Simulation summary

triclinic K3Sc4NbO10 (space group P1) by r2SCAN+rVV10 -> conventional cell volume (Z = 1) 268.7 Å³
CuSe (space group P63/mmc) by DFT (PBEsol) -> conventional cell volume 67.89 Å³, number of formula units Z 2, volume per atom 16.97 Å³
hexagonal osmium diboride by DFT (PBEsol) -> conventional cell volume 53.64 Å³, number of atoms in the cell 6
orthorhombic ordered Hf0.75Ti0.25N (space group Cmmm) by MACE-MPA-0 (machine-learned potential) -> conventional cell volume 179.6 Å³, number of atoms in the cell 16
triclinic PbCd2S3 (space group P1) by MACE-MPA-0 (machine-learned potential) (remark: doubtful: the cells may differ in a second way, such as a distortion that only some of them made, so their differences needn't come from the stated change) -> conventional cell volume (6 atoms) 156.9 Å³, volume per atom 26.15 Å³
orthorhombic Ti2VAu (space group Ama2) by DFT (r2SCAN) -> conventional cell volume (Z = 4) 249.6 Å³, volume per atom 15.60 Å³
B3NP2 (space group Imm2) by PET-OMat-S (machine-learned potential) -> conventional cell volume 115.9 Å³, number of atoms in the cell 12
rhombohedral Mn2Co4AlSi (space group R-3m) by DFT (r2SCAN) -> conventional cell volume (hexagonal axes, 24 atoms) 266.2 Å³
cubic EuRh3C (space group Pm-3m) by DFT (r2SCAN) -> conventional cell volume (5 atoms) 73.25 Å³
monoclinic CsRbBi2F8 (space group P2/m) by WC -> conventional cell volume 222.0 Å³, number of formula units Z 1, volume per atom 18.50 Å³
Mg3STe2 (space group Imm2) by PET-OMat-S+D3(BJ) (machine-learned potential) -> conventional cell volume (12 atoms) 346.7 Å³, volume per atom 28.90 Å³
cubic aluminum orthovanadate (space group F-43m) by BLYP -> conventional cell volume 525.3 Å³, number of atoms in the cell 24